Computed values

r²SCAN gives Mg2Pd3Ag in P4/mmm a N_4d(E<sub>F</sub>) of Pd in states/(eV·Pd atom) of 0.12 and a N_4d(E<sub>F</sub>) of Ag in states/(eV·Ag atom) of 0.048.